Simulation summary

Calculations on Be$_2$Ge$_2$P$_3$Sb (space group C2, #5) with HSE06 yield a cell volume of 305.6 Å³ and a number of atoms in the cell of 16.
With r²SCAN, we obtain for Sn$_2$Si$_5$O$_{12}$ (space group I$\bar{4}$2m, #121) a unit cell volume of 717.8 Å³ and a number of atoms in the cell of 38.
Calculations on RbSeO$_2$F (space group Cc, #9) with r²SCAN yield a cell volume of 369.6 Å³ and a number of formula units Z of 4.
With PET-OMat-S+D3(BJ) (machine-learned potential), we obtain for CsRbPb$_2$Cl$_6$ (space group Pmn2$_1$, #31) a unit cell volume of 641.9 Å³, a number of atoms in the cell of 20 and a volume per atom of 32.10 Å³.
With r²SCAN, we obtain for KSCN (space group Cm, #8) a conventional cell volume of 197.4 Å³ and a number of atoms in the cell of 8.
With PBE, we obtain for Tm4Ag9In3 (space group Pm-3m) a cell volume V (16 atoms) of 332.3 Å³ and a volume per atom of 20.77 Å³.
With LDA, we obtain for Ba2AuAs (space group Fm-3m) a unit-cell volume (16 atoms) of 470.8 Å³.
Calculations on AlB$_3$N$_4$ (space group Amm2, #38) with GFN1-xTB (tight binding) yield a unit cell volume (Z = 2) of 122.3 Å³.
Calculations on Na$_2$O (space group Pn$\bar{3}$m, #224) with SevenNet-l3i5 (machine-learned potential) yield a unit cell volume of 130.2 Å³ and a number of formula units Z of 2.
Calculations on BaPtGa4 (space group Pmma) with r²SCAN yield a cell volume V of 260.3 Å³, a number of atoms in the cell of 12 and a volume per atom of 21.69 Å³.
With rVV10, we obtain for ZrTeS$_4$ (space group P2/m, #10) a cell volume V (Z = 1) of 145.6 Å³ and a volume per atom of 24.26 Å³.
With r2SCAN+rVV10, we obtain for Sb$_3$Se$_2$ (space group R$\bar{3}$m, #166) a conventional cell volume (hexagonal axes) of 415.7 Å³ and a number of atoms in the cell of 15.
Calculations on C$_{12}$H$_8$N$_4$O (space group Fdd2, #43) with r2SCAN+rVV10 yield a volume of the conventional unit cell of 2078 Å³ and a number of formula units Z of 8.
With r2SCAN+D3(BJ), we obtain for GaSb$_3$SeTe$_5$ (space group Pm, #6) a cell volume V of 307.2 Å³ and a number of atoms in the cell of 10.
With LDA, we obtain for α-AgGaO2 (space group R-3m) a unit cell volume (hexagonal axes, Z = 3) of 137.9 Å³ and a volume per atom of 11.49 Å³.
Calculations on BaSr$_3$H$_4$N$_4$ (space group Imm2, #44) with PBEsol yield a conventional cell volume of 370.0 Å³ and a number of atoms in the cell of 24.